Computed values

ordered W$_{0.5}$Mo$_{0.5}$Te$_{2}$ [#51] by rev-vdW-DF2 => unit cell volume 305.0 Å³, number of atoms in the cell 12